DFT results

Formula, Space group, Theory, Remark, Result
CaNiF5, Immm, SevenNet-0 (machine-learned potential), doubtful: it relaxed to a cell whose proportions differ from the given one's by over 8%, cell volume V 206.4 Å³; number of formula units Z 2
Mg₅PrY₂, I4/mmm, SevenNet-0 (machine-learned potential), -, unit cell volume (16 atoms) 430.5 Å³; volume per atom 26.91 Å³
strontium monofluoride, Fddd, DFT-r2SCAN, -, volume of the conventional unit cell 847.4 Å³; number of formula units Z 16
Rb4OIBr, Cmcm, r2SCAN+rVV10, -, unit cell volume 1041 Å³; number of atoms in the cell 28
Fe3PtPd, P4mm, MACE-MPA-0 (machine-learned potential), -, unit cell volume (Z = 2) 136.1 Å³
Cs₂LiGaF₆, P3̄m1, DFT-r2SCAN, -, unit-cell volume (Z = 1) 169.7 Å³
GaAlO₃, R3, PET-OMat-S (machine-learned potential), -, volume of the unit cell (hexagonal axes) 298.2 Å³; number of formula units Z 6; volume per atom 9.939 Å³
SrCaPdGa, Amm2, DFT-r2SCAN, -, unit cell volume 221.5 Å³; number of atoms in the cell 8; volume per atom 27.69 Å³
InAg, P6₃/mmc, DFT-PBEsol, -, unit cell volume (Z = 2) 88.24 Å³; volume per atom 22.06 Å³
iron monosulfide, P6₃/mmc, DFT-HSE06, -, unit cell volume (4 atoms) 52.36 Å³; volume per atom 13.09 Å³
CaCuHg₂In₂, Pmma, DFT-r2SCAN, -, cell volume 270.2 Å³; number of formula units Z 2; volume per atom 22.52 Å³
L21 Co₂MnGa, -, PET-OMat-S (machine-learned potential), -, unit cell volume 184.3 Å³; number of atoms in the cell 16
Al₃NAs₂, P3m1, DFT-PBEsol, -, cell volume 219.8 Å³; number of atoms in the cell 12
Zr₃MoCu₂, P4/mmm, DFT-PBEsol, -, volume of the conventional unit cell (6 atoms) 103.9 Å³; volume per atom 17.31 Å³
paratellurite (tellurium(IV) oxide), -, DFT-PBEsol, -, cell volume V (12 atoms) 174.7 Å³; volume per atom 14.56 Å³
Bi4MoTeO12, P21, DFT-r2SCAN, -, unit cell volume 483.8 Å³; number of atoms in the cell 36
Mg2CdTe3, Cc, DFT-HSE06, -, unit cell volume 822.7 Å³; number of formula units Z 4
Li8TiO6, R-3, DFT-PBEsol, -, unit cell volume (hexagonal axes) 368.7 Å³; number of formula units Z 3; volume per atom 8.194 Å³
PbHgSSe, P3m1, DFT-PBEsol, -, unit cell volume 110.5 Å³; number of formula units Z 1
TiNbRu₂, Cmmm, DFT-r2SCAN, -, volume of the conventional unit cell 241.3 Å³; number of formula units Z 4
CsNaK₂Cl₄, Amm2, DFT-PBEsol, -, unit cell volume (16 atoms) 506.9 Å³
ScIn(PO4)2, I-4m2, DFT-r2SCAN, -, volume of the unit cell 258.0 Å³; number of formula units Z 2
CePuCl₅, P2₁/m, r2SCAN+rVV10, -, volume of the conventional unit cell (Z = 2) 376.9 Å³
ScRh₃B, Pm3̄m, DFT-r2SCAN, -, volume of the unit cell (Z = 1) 68.50 Å³